{"formula": "rhombohedral ordered Sn0.5Ge0.5Te", "sg": "R-3m", "xc": "HSE06 + SOC", "intrinsic S at 300 K [μV/K]": 110, "intrinsic S at 600 K [μV/K]": 91, "intrinsic S at 900 K [μV/K]": 53}
{"formula": "Sr2ZnScO5", "sg": "Cmc21", "xc": "DFT (r2SCAN)", "rms displacement of Sr along the a axis at 298 K [Å]": 0.073, "rms vibrational amplitude of Sr in the b direction at 298 K [Å]": 0.080, "298 K rms displacement ⟨u_c²⟩^(1/2) of strontium atoms [Å]": 0.093, "rms displacement of Zn along the a axis at 298 K [Å]": 0.079, "rms vibrational amplitude of Zn in the b direction at 298 K [Å]": 0.093, "298 K rms displacement ⟨u_c²⟩^(1/2) of zinc atoms [Å]": 0.096}
{"formula": "monoclinic ZrTi2Se6", "sg": "C2/m", "xc": "r2SCAN+rVV10", "resistivity–mean free path product along the worst axis [×10⁻¹⁶ Ω m²]": 923}
{"formula": "tetragonal BaYAu2", "sg": "P4/mmm", "xc": "DFT (r2SCAN)", "interband contribution to ε2 at 3 eV": 9.1, "interband contribution to ε2 at 5 eV": 5.3}
{"formula": "hexagonal Ni6Ge2B", "sg": "P-62m", "xc": "DFT (r2SCAN)", "NN Ni–B separation [Å]": 2.07, "NN Ni–Ge separation [Å]": 2.39}
{"formula": "rhombohedral ordered BaSe0.5S0.5", "sg": "R-3m", "case": "F-for-Se substitution", "xc": "hybrid DFT (HSE06)", "remark": "further charges may be stable", "E(+/0) - E_VBM [eV]": 2.87, "E_CBM - E(+/0) [eV]": 0.04}
{"formula": "rhombohedral Sc2CrVO6", "sg": "R3", "case": "at 600 kelvin", "xc": "r2SCAN+U", "Λ_median of heat-carrying phonons [nm]": 16, "median vg of heat-carrying phonons [km s⁻¹]": 4.1, "median heat-carrier lifetime [ps]": 3.1}
{"formula": "orthorhombic W3Ag", "sg": "Immm", "xc": "DFT-PBEsol", "electronic density of states near the Fermi level (within about 0.2 eV) [states/eV per atom]": 0.654, "average electron speed at the Fermi level [10⁵ m/s]": 4.145, "G_VRH [GPa]": 90.52, "E_Hill [GPa]": 243.6, "Drude ħω_p (rms average over x, y and z) [eV]": 4.745, "direction-averaged ρλ [10⁻¹⁶ Ω m²]": 10.53}
{"formula": "CaLaAuTe3", "sg": "P21/m", "xc": "r2SCAN+rVV10", "ΔE(VB1–VB2) [eV]": 0.34}
{"formula": "trigonal BaVTeO6", "sg": "P-31c", "xc": "DFT (r2SCAN)", "Curie–Weiss temperature [K]": -56}
{"formula": "orthorhombic Mo2Rh5Ir", "sg": "Amm2", "xc": "DFT (r2SCAN)", "incompressibility [GPa]": 308}
{"formula": "trigonal Ga6N3PAs2", "sg": "P31m", "xc": "PET-OMAD-S (machine-learned potential)", "lowest zone-center optical phonon frequency (negative if imaginary) [cm^-1]": 76.35}
{"formula": "triclinic C12H10CuIN6", "sg": "P-1", "xc": "r2SCAN+rVV10", "copper electric field gradient (Vzz) [×10²¹ V/m²]": 4.36, "copper electric field gradient (EFG) asymmetry parameter": 0.26, "magnitude of the Cu quadrupole coupling constant [MHz]": 23.2, "maximum copper nuclear quadrupole resonance (NQR) frequency [MHz]": 11.7, "iodine electric field gradient (Vzz) [×10²¹ V/m²]": 29.7, "iodine electric field gradient (EFG) asymmetry parameter": 0.47}
{"formula": "tetragonal ordered Hf0.5Ti0.5O2", "sg": "I41/amd", "xc": "DFT-PBEsol", "remark": "without LO-TO splitting", "maximum zone-center phonon frequency (no LO-TO splitting) [cm^-1]": 915}
{"formula": "CdI2-type titanium dichloride", "experiment": "formation enthalpy -513.8 kJ/mol (298 K)", "xc": "revPBE+D3", "ΔHf [eV/atom]": -1.51}
{"formula": "Bi2(SO4)3", "sg": "C2/c", "xc": "r2SCAN + SOC", "spin splitting of the valence band [meV]": 0.00, "spin-splitting parameter α of the valence band [eV Å]": 0.00, "spin-splitting energy ΔE (CB) [meV]": 0.00, "CB spin-splitting coefficient α [eV Å]": 0.00}
{"formula": "tetragonal Ni9CuZn2", "sg": "P4/mmm", "xc": "DFT (r2SCAN)", "mean Bader charge on nickel atoms [e]": -0.08, "mean Bader charge on copper atoms [e]": 0.05, "mean Bader charge on zinc atoms [e]": 0.32}
{"formula": "orthorhombic La3CTe", "sg": "Pnma", "xc": "r2SCAN+rVV10", "total spin moment M_spin with spin–orbit coupling (SOC) [μB per formula unit]": 0.98}
{"formula": "rhombohedral aluminum arsenite", "sg": "R-3", "xc": "r2SCAN+rVV10", "incompressibility [GPa]": 57}
{"formula": "monoclinic NaCa2ScCl8", "sg": "P2/m", "xc": "r2SCAN+rVV10", "calculated direct band gap [eV]": 4.24}
{"formula": "orthorhombic La4In3Ge", "sg": "Pmm2", "xc": "DFT (r2SCAN)", "incompressibility [GPa]": 52}
{"formula": "CeHf2ON3", "sg": "Pnma", "xc": "DFT (r2SCAN)", "ΔHf [eV/atom]": -2.27}
{"formula": "orthorhombic TaW3Ru2", "sg": "Cmmm", "case": "lattice fixed to that of TaW3Ag2", "xc": "hybrid DFT (HSE06)", "calculated Eg [eV]": 0.00}
{"formula": "ErFe2B2", "sg": "I4/mmm", "xc": "DFT (r2SCAN)", "free-carrier plasma energy without interband screening [eV]": 4.23, "smallest principal Drude plasma energy ħω_p [eV]": 3.83, "first (lowest) plasmon energy [eV]": 18.94, "solar absorptance of an opaque sample [%]": 45, "visible transmittance T_vis at a film thickness of 10 nm [%]": 22, "hyperbolic window width [eV]": 0.00}
{"formula": "monoclinic USb2O6", "sg": "C2/m", "xc": "r2SCAN+rVV10", "ΔHf [eV/atom]": -2.29}
{"formula": "Ti3FeIr2Ga2Al", "sg": "Amm2", "xc": "DFT (r2SCAN)", "incompressibility [GPa]": 177}
{"formula": "cubic Ir6Al2B(111) slab", "sg": "Fm-3m", "case": "slab thickness = 4.5 Å", "xc": "vdW-DF-cx", "remark": "doubtful: it includes the strain energy of another functional's geometry", "E_surf [J/m2]": 2.95}
{"formula": "chalcopyrite-type BeSiP2", "case": "Li-for-Be substitution, in the growth environment that most promotes this defect", "xc": "r2SCAN with HSE06 band edges", "ΔHf (EF = E_VBM + Eg/2) [eV]": 1.00}
{"formula": "monoclinic Co2NiSi3", "sg": "C2/m", "xc": "DFT-PBEsol", "electronic density of states near the Fermi level (within about 0.2 eV) [states/eV per atom]": 0.579}
{"formula": "wurtzite-stannite Cu2CdSiSe4", "xc": "DFT (r2SCAN)", "copper electric field gradient (Vzz) [×10²¹ V/m²]": 1.39, "copper electric field gradient (EFG) asymmetry parameter": 0.85, "magnitude of the Cu quadrupole coupling constant [MHz]": 7.37, "maximum copper nuclear quadrupole resonance (NQR) frequency [MHz]": 4.11, "cadmium electric field gradient (Vzz) [×10²¹ V/m²]": 2.35, "cadmium electric field gradient (EFG) asymmetry parameter": 0.26}
{"formula": "tetragonal ZrO2(100) contacted by Pd3Te2(010), fit 2", "xc": "r2SCAN+rVV10 with HSE06 band edges", "remark": "this method failed a lab check: a barrier's change between two metals on one substrate", "Schottky barrier to the conduction band [eV]": 2.68, "Schottky barrier to the valence band [eV]": 3.01}
{"formula": "monoclinic CoRu5Sn6", "sg": "C2/m", "case": "+2.4% equibiaxial strain in (001)", "xc": "DFT (r2SCAN)", "remark": "doubtful", "strain energy [meV/atom]": 11.84, "average in-plane normal stress (+ tensile, − compressive) [GPa]": 3.339}